Calculated properties

FeRh5Ga4 (R-3m) | r2SCAN | volume 13.5 Å³ per atom
VGa2 (P6222, No. 180) | r²SCAN+rVV10 | volume 14.7 Å³ per atom
Ag3Pd3InSb (Imm2, No. 44) | HSE06 | volume 17.7 Å³ per atom
LaBiFe2O6 (Pmc21) | r2SCAN | volume 12.1 Å³ per atom
MgNi2As2 (C2/m) | r2SCAN | volume 15.4 Å³ per atom
Lu3TlC (Pm-3m) | PET-OMAD-S (machine-learned potential) | volume 21.1 Å³ per atom
Pb4SnTe5 (R-3m), -2% biaxial strain in the (0001) plane | MACE-MPA-0 (machine-learned potential) | volume 34.2 Å³ per atom
CaAuCd3 (I4mm, No. 107) | HSE06 | volume 24.5 Å³ per atom
PtPdV6Si4 (Pm, No. 6) | PBEsol | volume 13.2 Å³ per atom
CaTaNbO6 (P-31c, No. 163) | r2SCAN | volume 13.3 Å³ per atom
Zr3Co4Zn (R-3m, No. 166) | r²SCAN+rVV10 | volume 14.9 Å³ per atom
Sr3Th2PaP6 (C2/m, No. 12) | r²SCAN+rVV10 | volume 26.6 Å³ per atom